DFT results

crystal & symmetry & theory & remark & net moment [μB/atom] \\
\hline
Cl$_{8}$CuMn$_{3}$ & C2/m & r2SCAN+rVV10 & the magnetic order is undecided & 0.49 \\
manganous ferrocyanide (Mn$_{2}$Fe(CN)$_{6}$) & P$\bar{3}$1m & DFT-r2SCAN & - & 0.00 \\